Computed values

amorphous Ge₀.₃₄S₀.₃Te₀.₂₃Sb₀.₁₃ / r2SCAN+rVV10 (remark: a learned potential made the glass) / harmonic heat capacity (100 K) 0.213 J/(g K) / harmonic heat capacity (150 K) 0.255 J/(g K) / harmonic heat capacity (200 K) 0.276 J/(g K) / harmonic heat capacity (250 K) 0.288 J/(g K) / harmonic heat capacity (300 K) 0.295 J/(g K) / harmonic heat capacity (400 K) 0.303 J/(g K)
amorphous Sn67In24Zn9 oxide / r2SCAN+rVV10 (remark: a learned potential made the glass) / harmonic heat capacity (500 K) 0.441 J/(g K) / harmonic heat capacity (600 K) 0.455 J/(g K)